Computed values

Crystal  Symmetry  Theory  Result
CaCoPdSi$_{2}$  I-4m2  r2SCAN  zz component of the Si electric-field-gradient tensor in its principal axis system 1.57 ×10²¹ V/m²; η of the EFG at Si 0.35
Hf$_{6}$In$_{2}$S  Fm-3m  r2SCAN  zz component of the Hf electric-field-gradient tensor in its principal axis system -26.3 ×10²¹ V/m²; η of the EFG at Hf 0.00; modulus of the hafnium nuclear quadrupole coupling e²Qq/h 2146 MHz; highest zero-field quadrupole resonance frequency of the Hf nuclei 460 MHz; zz component of the In electric-field-gradient tensor in its principal axis system 0.00 ×10²¹ V/m²; zz component of the S electric-field-gradient tensor in its principal axis system 0.00 ×10²¹ V/m²
YRh$_{2}$P  Cmcm  r2SCAN  zz component of the Y electric-field-gradient tensor in its principal axis system -3.35 ×10²¹ V/m²; η of the EFG at Y 0.50; zz component of the P electric-field-gradient tensor in its principal axis system -4.11 ×10²¹ V/m²; η of the EFG at P 0.01
NaMnTiS$_{4}$  P2/m  r2SCAN  zz component of the Na electric-field-gradient tensor in its principal axis system -0.73 ×10²¹ V/m²; η of the EFG at Na 0.35; modulus of the sodium nuclear quadrupole coupling e²Qq/h 1.83 MHz; highest zero-field quadrupole resonance frequency of the Na nuclei 0.934 MHz; zz component of the Mn electric-field-gradient tensor in its principal axis system 1.68 ×10²¹ V/m²; η of the EFG at Mn 0.26